DFT results

## ScCo5Zn7 in Imm2
DFT-r2SCAN results
Sc-3d N(E_F) per eV per Sc atom: 0.70
Co-3d N(E_F) per eV per Co atom: 0.45
Zn-3d N(E_F) per eV per Zn atom: 0.008